With G0W0 from PBEsol, we obtain for Mo2Fe21C6 (Fm-3m) a G0W0/PBEsol hot-electron lifetime at 2 eV of 3.1 fs, an inelastic mean free path λ for electrons at 2 eV from one-shot GW with a PBEsol starting point of 0.5 nm, an inelastic mean free path λ for electrons at 5 eV from one-shot GW with a PBEsol starting point of 0.3 nm, a quasihole lifetime at 2 eV from one-shot GW on top of PBEsol of 3.0 fs, a hole λ_inel (2 eV, G₀W₀ on PBEsol) of 0.3 nm and a ratio of majority-spin to minority-spin electron inelastic mean free paths at 2 eV (G0W0 on PBEsol) of 4.2.

With G0W0 from PBEsol, we obtain for cubic NbW3 (Fm-3m) (start: PBEsol) a G0W0/PBEsol hot-electron lifetime at 2 eV of 21.5 fs, an inelastic mean free path λ for electrons at 2 eV from one-shot GW with a PBEsol starting point of 15.1 nm, a quasihole lifetime at 2 eV from one-shot GW on top of PBEsol of 10.7 fs, a hole λ_inel (2 eV, G₀W₀ on PBEsol) of 4.7 nm and an inelastic mean free path λ for electrons at 5 eV from one-shot GW with a PBEsol starting point of 1.9 nm.